r2SCAN meta-GGA run on cubic CaRhCu4 [#216] finished: bulk modulus = 123 GPa
r2SCAN meta-GGA run on tetragonal La2RuRh3Sb4 [#115] finished: bulk modulus = 126 GPa
DFT (PBEsol) run on Zr4AlN2 [Cmcm] finished: bulk modulus = 171 GPa
r2SCAN meta-GGA run on tetragonal Sc3CuAu2 [#123] finished: bulk modulus = 109 GPa
r2SCAN meta-GGA run on orthorhombic Ca(N3)2 [#70] finished: bulk modulus = 52 GPa [lab value: bulk modulus = 31 GPa]
r2SCAN+rVV10 run on SnP15 [P-1] finished: bulk modulus = 27 GPa
r2SCAN+rVV10 run on hexagonal La6IrTe2 [#189] finished: bulk modulus = 52 GPa
r2SCAN meta-GGA run on RhGaSn [F-43m] finished: bulk modulus = 118 GPa
r2SCAN meta-GGA run on Co6Al5Si [Cmmm] finished: bulk modulus = 193 GPa
r2SCAN meta-GGA run on Sr2CaF6 [Immm] finished: bulk modulus = 79 GPa
r2SCAN+U run on trigonal SrNiIrO6 [#149] finished: bulk modulus = 112 GPa
r2SCAN meta-GGA run on YTi2Ir2 [I4/mmm] finished: bulk modulus = 156 GPa
r2SCAN meta-GGA run on CaRhPtGa2 [P4/nmm] finished: bulk modulus = 115 GPa
r2SCAN meta-GGA run on Pt4Cu5Ge [P-1] finished: bulk modulus = 202 GPa
r2SCAN+rVV10 run on rhombohedral AlSiS [#166] finished: bulk modulus = 43 GPa
MACE-MPA-0 (machine-learned potential) run on tetragonal Ni2AuAg3 [#123] finished: bulk modulus = 111 GPa
r2SCAN meta-GGA run on orthorhombic Sr3Au11 [#71] finished: bulk modulus = 86 GPa
DFT (PBEsol) run on Tl3SeF [P21/m] finished: bulk modulus = 17 GPa
r2SCAN meta-GGA run on Sr2Fe2Si2C [C2/m] finished: bulk modulus = 53 GPa
r2SCAN meta-GGA run on orthorhombic CaAgGe [#62] finished: bulk modulus = 63 GPa
r2SCAN meta-GGA run on Pt5PbGe [P4/mmm] finished: bulk modulus = 194 GPa
HSE06 hybrid DFT run on rhombohedral RbGaC2O6 [#148] finished: bulk modulus = 61 GPa
r2SCAN meta-GGA run on orthorhombic Sc6RuPd5 [#65] finished: bulk modulus = 127 GPa
MACE-MPA-0 (machine-learned potential) run on monoclinic KRbLaYTe2S2 [#10] finished: bulk modulus = 28 GPa
r2SCAN0, Reuss's bound, as under hydrostatic pressure run on smithsonite (ZnCO3) finished: bulk modulus = 137 GPa [lab value: bulk modulus = 124 GPa]
r2SCAN+rVV10 run on tetragonal Fe2AuGaTe4 [#121] finished: bulk modulus = 53 GPa
r2SCAN meta-GGA run on tetragonal Ca8PdAu5 [#82] finished: bulk modulus = 44 GPa
r2SCAN meta-GGA run on HoPt4In [F-43m] finished: bulk modulus = 182 GPa
DFT (PBEsol) run on triclinic InAsS3Se [#1] finished: bulk modulus = 19 GPa
r2SCAN meta-GGA run on HfZr5P6 [C2/m] finished: bulk modulus = 143 GPa
r2SCAN meta-GGA run on orthorhombic Sc2HfP [#63] finished: bulk modulus = 98 GPa
r2SCAN meta-GGA run on tetragonal Fe3Al5 [#123] finished: bulk modulus = 125 GPa